Computed values

1. neltnerite (CaMn₆SiO₁₂): r2SCAN + SOC μ₀M_spin 1.31 T
2. Cr₂IrAl₂B₂ (Cmmm, orthorhombic): r2SCAN + SOC μ₀M_spin 0.13 T